First-principles data

We ran PET-OMat-S (machine-learned potential) on Y2PdGe in Amm2 and found that its cell volume (8 atoms) is 184.0 Å³. We ran r2SCAN on Sc4Zr2Co2N in C2/m, #12 and found that its unit cell volume is 320.0 Å³ and its number of formula units Z is 2. We ran r2SCAN+U+rVV10 on MnThI6 in P-31c and found that its cell volume V (Z = 2) is 659.4 Å³ and its volume per atom is 41.21 Å³. We ran PBEsol on AuInTe2 in P3m1, #156 and found that its unit cell volume (Z = 1) is 131.4 Å³ and its volume per atom is 32.84 Å³. We ran PBEsol on magnesium metagermanate (MgGeO3) in C2/m, #12 and found that its volume of the conventional unit cell is 202.8 Å³, its number of formula units Z is 4 and its volume per atom is 10.14 Å³. We ran r2SCAN on CaPt2Si4 in Pnma, #62 and found that its cell volume is 450.8 Å³ and its number of formula units Z is 4. When PtCOCl2 in P-4 is calculated with r2SCAN+D4, the conventional cell volume is 448.8 Å³ and the number of atoms in the cell is 20. We ran PBEsol on Li8Pb3 in C2/m and found that its unit cell volume (Z = 2) is 406.4 Å³. We ran PET-OMat-S (machine-learned potential) on WMo6CrN8 in Pm and found that its volume of the conventional unit cell (Z = 1) is 158.0 Å³. We ran LDA on La2Y2Sn2O in I4/mmm and found that its cell volume V is 354.9 Å³ and its number of formula units Z is 2. When Ca3AuIn3Si2 in P-62m is calculated with PBEsol, the volume of the unit cell (9 atoms) is 202.0 Å³. We ran PBEsol on Ba2SbSiAs in P21/m and found that its cell volume (10 atoms) is 337.2 Å³.